{"formula": "U2PtSb4 (uranium platinum antimonide)", "sg": "P-4m2", "xc": "HSE06", "computed band gap [eV]": 0.00}
{"formula": "Zr10Al6O (zirconium aluminum oxide)", "sg": "P-31m", "case": "(0001)-oriented surface, top layer 2 Zr, then Zr3Al3", "xc": "r²SCAN", "work function [eV]": 3.06}